At the BLYP+D3 level, a Hg1 Se2 Te1 Zn2(11-20) slab (space group P3m1, #156) (4.2 Å slab) shows a surface EA of 3.2 eV.

According to HSE06, the (1-11) surface of MnSnF4 (space group P-1) (ending in F over F and F, from the bulk band edges) has a surface EA of 2.8 eV.